Calculated properties

At the r2SCAN level, YZn$_{12}$ (I4/mmm) shows an Y 4d electron count per atom (filled states) of 3.2, an occupied Y 4d band center relative to the Fermi level of -2.20 eV, a Zn 3d electron count per atom (filled states) of 10 and an occupied Zn 3d band center relative to the Fermi level of -7.85 eV.
According to r2SCAN+U+rVV10, Rb$_{2}$MnCl$_{4}$F$_{2}$ (I4/mmm) has a F 2p electron count per atom (filled states) of 5.6 and a centre of gravity of the occupied F 2p states with respect to the top of the valence band of -3.14 eV.
At the r2SCAN level, SrHfTaIr$_{2}$ (I-4m2) shows a Hf 5d electron count per atom (filled states) of 3.1, an occupied Hf 5d band center relative to the Fermi level of -2.66 eV, a Ta 5d electron count per atom (filled states) of 4.0, an occupied Ta 5d band center relative to the Fermi level of -2.51 eV, an Ir 5d electron count per atom (filled states) of 8.0 and an occupied Ir 5d band center relative to the Fermi level of -3.29 eV.
At the r2SCAN+U level, LaBi$_{3}$Ni$_{4}$O$_{12}$ (P1) shows a La 5d electron count per atom (filled states) of 1.2, a centre of gravity of the occupied La 5d states with respect to the top of the valence band of -3.44 eV, a La 4f electron count per atom (filled states) of 0.2, a centre of gravity of the occupied La 4f states with respect to the top of the valence band of -2.27 eV, a Bi 6s electron count per atom (filled states) of 1.4 and a centre of gravity of the occupied Bi 6s states with respect to the top of the valence band of -9.06 eV.
At the r2SCAN+U level, KMnF$_{4}$ (potassium tetrafluoromanganate(III)) (P2$_{1}$/c) shows a K 3p electron count per atom (filled states) of 6.0, a centre of gravity of the occupied K 3p states with respect to the top of the valence band of -11.19 eV, a Mn 3d electron count per atom (filled states) of 4.8, a centre of gravity of the occupied Mn 3d states with respect to the top of the valence band of -3.61 eV, a F 2p electron count per atom (filled states) of 5.7 and a centre of gravity of the occupied F 2p states with respect to the top of the valence band of -3.64 eV.
According to r2SCAN+rVV10, CuSe$_{3}$I (R-3m) has a Cu 3d electron count per atom (filled states) of 9.8, a centre of gravity of the occupied Cu 3d states with respect to the top of the valence band of -1.46 eV, a Se 4p electron count per atom (filled states) of 4.1, a centre of gravity of the occupied Se 4p states with respect to the top of the valence band of -3.54 eV, an I 5p electron count per atom (filled states) of 5.4 and a centre of gravity of the occupied I 5p states with respect to the top of the valence band of -2.29 eV.
At the r2SCAN level, CaLaMgAl$_{2}$Si$_{3}$O$_{12}$(OH) (P2$_{1}$/m) shows a La 5d electron count per atom (filled states) of 1.1, a centre of gravity of the occupied La 5d states with respect to the top of the valence band of -2.75 eV, a La 4f electron count per atom (filled states) of 0.2, a centre of gravity of the occupied La 4f states with respect to the top of the valence band of -1.78 eV, an Al 3p electron count per atom (filled states) of 0.7 and a centre of gravity of the occupied Al 3p states with respect to the top of the valence band of -4.14 eV.
According to r2SCAN, ScCo$_{3}$Si$_{2}$ (C2/m) has a Sc 3d electron count per atom (filled states) of 1.9, an occupied Sc 3d band center relative to the Fermi level of -2.27 eV, a Co 3d electron count per atom (filled states) of 8.0, an occupied Co 3d band center relative to the Fermi level of -1.99 eV, a Si 3p electron count per atom (filled states) of 3.1 and an occupied Si 3p band center relative to the Fermi level of -3.82 eV.
At the r2SCAN level, Sr$_{2}$Ga$_{2}$Ge$_{3}$ (Cmcm) shows a Ga 4s electron count per atom (filled states) of 1.3, an occupied Ga 4s band center relative to the Fermi level of -5.90 eV, a Ga 4p electron count per atom (filled states) of 2.0, an occupied Ga 4p band center relative to the Fermi level of -3.89 eV, a Ge 4s electron count per atom (filled states) of 1.5 and an occupied Ge 4s band center relative to the Fermi level of -8.51 eV.
According to r2SCAN, Sc$_{4}$GaC$_{2}$As (P-6m2) has a Sc 3d electron count per atom (filled states) of 1.7, a Ga 4s electron count per atom (filled states) of 1.4, an occupied Ga 4s band center relative to the Fermi level of -5.32 eV, a Ga 4p electron count per atom (filled states) of 2.3, an occupied Ga 4p band center relative to the Fermi level of -1.41 eV and a C 2p electron count per atom (filled states) of 3.5.
According to r2SCAN, CsMoHP2O9 (P21/c) has a P 3p electron count per atom (filled states) of 1.1, a centre of gravity of the occupied P 3p states with respect to the top of the valence band of -5.19 eV, an O 2p electron count per atom (filled states) of 4.9 and a centre of gravity of the occupied O 2p states with respect to the top of the valence band of -2.54 eV.
According to r2SCAN+U, Bi2NiRuO8 (#65) has a Bi 6s electron count per atom (filled states) of 1.1, a centre of gravity of the occupied Bi 6s states with respect to the top of the valence band of -9.82 eV, a Bi 6p electron count per atom (filled states) of 1.1, a centre of gravity of the occupied Bi 6p states with respect to the top of the valence band of -5.33 eV, a Ni 3d electron count per atom (filled states) of 8.1 and a centre of gravity of the occupied Ni 3d states with respect to the top of the valence band of -3.30 eV.
At the r2SCAN level, Ta2VCo9 (P4/mmm) shows a Ta 5d electron count per atom (filled states) of 4.1, an occupied Ta 5d band center relative to the Fermi level of -3.42 eV, a V 3d electron count per atom (filled states) of 3.9, an occupied V 3d band center relative to the Fermi level of -2.79 eV, a Co 3d electron count per atom (filled states) of 7.9 and an occupied Co 3d band center relative to the Fermi level of -2.18 eV.
At the r2SCAN level, MnFePd$_{4}$ (Cmmm) shows a Mn 3d electron count per atom (filled states) of 5.4, an occupied Mn 3d band center relative to the Fermi level of -3.32 eV, a Fe 3d electron count per atom (filled states) of 6.4, an occupied Fe 3d band center relative to the Fermi level of -4.09 eV, a Pd 4d electron count per atom (filled states) of 9.4 and an occupied Pd 4d band center relative to the Fermi level of -2.99 eV.
According to r2SCAN, Sc$_{4}$RuZn$_{3}$ (P4/mmm) has a Sc 3d electron count per atom (filled states) of 2.0, an occupied Sc 3d band center relative to the Fermi level of -1.67 eV, a Ru 4d electron count per atom (filled states) of 7.6, an occupied Ru 4d band center relative to the Fermi level of -2.02 eV, a Zn 3d electron count per atom (filled states) of 9.9 and an occupied Zn 3d band center relative to the Fermi level of -7.22 eV.
According to r2SCAN+rVV10, Ba$_{3}$P$_{2}$Se$_{8}$ (P2$_{1}$/c) has a Ba 5p electron count per atom (filled states) of 6.0, a centre of gravity of the occupied Ba 5p states with respect to the top of the valence band of -12.63 eV, a P 3p electron count per atom (filled states) of 3.0, a Se 4p electron count per atom (filled states) of 4.8 and a centre of gravity of the occupied Se 4p states with respect to the top of the valence band of -2.08 eV.
At the r2SCAN level, Ba2YPt4Sn3 (P-4m2) shows a Ba 5p electron count per atom (filled states) of 6.0, an occupied Ba 5p band center relative to the Fermi level of -13.54 eV, an Y 4d electron count per atom (filled states) of 2.1, an occupied Y 4d band center relative to the Fermi level of -2.77 eV, a Pt 5d electron count per atom (filled states) of 9.2 and an occupied Pt 5d band center relative to the Fermi level of -3.25 eV.
According to r2SCAN+rVV10, CeCmBr$_{6}$ (Amm2) has a Ce 5d electron count per atom (filled states) of 1.6, a Ce 4f electron count per atom (filled states) of 1.2, a centre of gravity of the occupied Ce 4f states with respect to the top of the valence band of -0.25 eV, a number of electrons in occupied 6d states per curium atom of 1.7, a number of electrons in occupied 5f states per curium atom of 7.1 and a mean energy of filled Cm 5f states referenced to the top of the valence band of -3.62 eV.
At the r2SCAN level, RhIr$_{8}$ (I4/mmm) shows a Rh 4d electron count per atom (filled states) of 8.2, an occupied Rh 4d band center relative to the Fermi level of -3.39 eV, an Ir 5d electron count per atom (filled states) of 7.8 and an occupied Ir 5d band center relative to the Fermi level of -3.99 eV.
At the r2SCAN level, Sc$_{3}$FeGa$_{3}$Ge$_{2}$ (P-62m) shows a Ga 4p electron count per atom (filled states) of 2.3, an occupied Ga 4p band center relative to the Fermi level of -3.74 eV, a Ge 4s electron count per atom (filled states) of 1.3, an occupied Ge 4s band center relative to the Fermi level of -9.12 eV, a Ge 4p electron count per atom (filled states) of 3.2 and an occupied Ge 4p band center relative to the Fermi level of -3.18 eV.
According to r2SCAN, BaFeSn3 (I4mm) has a Sn 5p electron count per atom (filled states) of 3.0 and an occupied Sn 5p band center relative to the Fermi level of -2.76 eV.
According to r2SCAN, Pt8GaSi2 (C2/m) has a Pt 5d electron count per atom (filled states) of 9.0, an occupied Pt 5d band center relative to the Fermi level of -3.42 eV, a Ga 4s electron count per atom (filled states) of 1.2, an occupied Ga 4s band center relative to the Fermi level of -7.68 eV, a Ga 4p electron count per atom (filled states) of 2.2 and an occupied Ga 4p band center relative to the Fermi level of -4.54 eV.
At the r2SCAN level, LaInTeO$_{6}$ (P312) shows an O 2p electron count per atom (filled states) of 4.9 and a centre of gravity of the occupied O 2p states with respect to the top of the valence band of -1.91 eV.
At the r2SCAN+rVV10 level, Li$_{2}$PbSnI$_{6}$ (R3) shows a Pb 6s electron count per atom (filled states) of 2.0, a centre of gravity of the occupied Pb 6s states with respect to the top of the valence band of -7.41 eV, a Pb 6p electron count per atom (filled states) of 1.6, a Sn 5s electron count per atom (filled states) of 2.0, a centre of gravity of the occupied Sn 5s states with respect to the top of the valence band of -5.41 eV and a Sn 5p electron count per atom (filled states) of 1.7.